Simulation summary

When Co1 Lu1 Si3 in #107 is calculated with DFT (r2SCAN), the volume of the conventional unit cell (10 atoms) is 149.6 Å³.
We ran r²SCAN+rVV10 on Au1 Fr1 Pa1 Te3 in #63 and found that its cell volume (Z = 4) is 873.4 Å³ and its volume per atom is 36.39 Å³.